First-principles data

Task: estimate the PBE+D3(BJ) result for MoS<sub>4</sub>W (space group R3m).
Answer: volume of the conventional unit cell (hexagonal axes) 310.9 Å³ and number of formula units Z 3

Q: What does RPBE give for Bi<sub>3</sub>Li<sub>4</sub>Mg (space group I4/mmm)?
A: The volume of the conventional unit cell (16 atoms) is 384.5 Å³.

Task: estimate the DFT-PBEsol result for BiCuS<sub>3</sub>Sr (space group P2<sub>1</sub>/m).
Answer: volume of the conventional unit cell 276.2 Å³ and number of formula units Z 2

Task: estimate the BEEF-vdW result for Cu<sub>3</sub>KS<sub>2</sub> (space group C2/m).
Answer: volume of the conventional unit cell 453.8 Å³, number of formula units Z 4 and volume per atom 18.91 Å³

Task: estimate the r²SCAN+SOC result for C<sub>2</sub>HfTi<sub>2</sub> (space group Immm).
Answer: volume of the conventional unit cell 131.5 Å³, number of formula units Z 2 and volume per atom 13.15 Å³

Q: What does DFT-r2SCAN give for Co<sub>4</sub>MgZr (space group F-43m) (remark: doubtful)?
A: The volume of the conventional unit cell is 323.9 Å³, the number of formula units Z is 4 and the volume per atom is 13.49 Å³.

Q: What does DFT-PBEsol give for GeO<sub>3</sub>Zn<sub>2</sub> (space group P6<sub>3</sub>mc)?
A: The volume of the conventional unit cell is 157.1 Å³ and the number of formula units Z is 2.

Q: What does DFT-PBEsol give for YLu3S4Te2 (space group C2) (remark: doubtful: it relaxed to a cell whose proportions differ from the given one's by over 8%)?
A: The volume of the conventional unit cell is 554.1 Å³, the number of formula units Z is 2 and the volume per atom is 27.71 Å³.

Q: What does r²SCAN+U give for K3UI2Cl6 (space group C2/m)?
A: The volume of the conventional unit cell (24 atoms) is 896.9 Å³.

Task: estimate the DFT-PBE result for GeO<sub>8</sub>Si<sub>2</sub>Sn (space group P1).
Answer: volume of the conventional unit cell 220.4 Å³, number of formula units Z 1 and volume per atom 18.36 Å³

Task: estimate the PET-OMAD-S (machine-learned potential) result for MoNb<sub>3</sub>Si<sub>8</sub> (space group P2/m).
Answer: volume of the conventional unit cell 169.7 Å³ and number of atoms in the cell 12

Q: What does DFT-r2SCAN give for CuAu-I-type MnPd?
A: The volume of the conventional unit cell is 29.38 Å³ and the number of formula units Z is 1.

Q: What does DFT-PBEsol give for Co<sub>3</sub>Rh<sub>2</sub> (space group I4/mmm)?
A: The volume of the conventional unit cell is 117.3 Å³ and the number of formula units Z is 2.

Q: What does r²SCAN+U+rVV10 give for Cl<sub>7</sub>Cs<sub>6</sub>F<sub>5</sub>Fe<sub>2</sub> (space group P4/mmm)?
A: The volume of the conventional unit cell is 520.8 Å³ and the number of atoms in the cell is 20.

Q: What does SCAN+rVV10 give for F<sub>6</sub>RbRh (space group R-3m)?
A: The volume of the conventional unit cell (hexagonal axes) is 364.2 Å³ and the number of formula units Z is 3.

Q: What does DFT-r2SCAN give for O<sub>6</sub>PbTeV (space group P-31c)?
A: The volume of the conventional unit cell is 248.9 Å³ and the number of atoms in the cell is 18.

Q: What does PET-OMat-S+D3(BJ) (machine-learned potential) give for AlB<sub>2</sub>N<sub>2</sub>P (space group Cm)?
A: The volume of the conventional unit cell is 266.6 Å³ and the number of atoms in the cell is 24.

Q: What does r²SCAN+rVV10 give for C<sub>17</sub>H<sub>17</sub>N<sub>3</sub>Zn (space group C2/c)?
A: The volume of the conventional unit cell (152 atoms) is 1408 Å³.

Q: What does optB86b-vdW give for ZrCu2Ga (space group P4/mmm)?
A: The volume of the conventional unit cell (Z = 1) is 61.93 Å³.

Task: estimate the HSE12s result for Mo<sub>2</sub>NSn (space group R3m).
Answer: volume of the conventional unit cell (hexagonal axes, 12 atoms) 174.0 Å³ and volume per atom 14.50 Å³

Task: estimate the DFT-r2SCAN result for sulvanite-type copper niobium selenide.
Answer: volume of the conventional unit cell (Z = 1) 181.2 Å³ and volume per atom 22.65 Å³

Q: What does r²SCAN+D3(BJ) give for BaPtZn (space group P6<sub>3</sub>/mmc)?
A: The volume of the conventional unit cell is 153.2 Å³ and the number of formula units Z is 2.

Q: What does DFT-r2SCAN give for PdHf15O32 (space group P1)?
A: The volume of the conventional unit cell is 552.5 Å³ and the number of atoms in the cell is 48.

Task: estimate the DFT-PBEsol result for GeHfSiTi (space group Cmm2).
Answer: volume of the conventional unit cell 130.0 Å³, number of formula units Z 2 and volume per atom 16.24 Å³